DFT results

compound, space group, system, method, remark, result
CaMgRu2Ge2, "P4mm, No. 99", -, DFT (r2SCAN), -, mean Ca Bader volume 14.0 Å³; mean Mg Bader volume 7.8 Å³; mean Ru Bader volume 20.2 Å³; mean Ge Bader volume 25.7 Å³
Pd5Au, "C2/m, No. 12", -, DFT (r2SCAN), -, free-carrier plasma frequency 5.69 eV; root-mean-square Fermi velocity 3.94 ×10⁵ m/s; interconnect figure of merit ρλ 8.15 ×10⁻¹⁶ Ω m²; minimum unscreened plasma frequency 5.47 eV; maximum plasma energy ħω_p 5.80 eV; product of resistivity and electron mean free path along the most favourable axis 7.58 ×10⁻¹⁶ Ω m²
hafnium(IV) sulfide, "P21/m, No. 11", -, DFT (r2SCAN), -, mean longitudinal optical phonon energy 39 meV
B1 magnesium monosulfide, -, "P(S) defect, optimal growth conditions for forming the defect", r2SCAN with HSE06 band edges, -, formation energy with the Fermi level at midgap 0.96 eV
Ba3MgO, "Pm-3m, No. 221", -, hybrid DFT (HSE06), doubtful: it includes the strain energy of another functional's geometry, E_form -1.02 eV per atom
LaW9O28, P6mm, -, r2SCAN+U, -, net spin moment 0.03 μB per atom
"crystalline Zr3VN4 electrode on hafnium oxide, with 2 O/nm² at the interface", -, -, r2SCAN with HSE06 band edges, a learned potential made the glass; doubtful, ΦBp 4.025 eV
Ba4Cd2Bi3As, Cm, -, PBE0, -, atomic volume 38.3 Å3/atom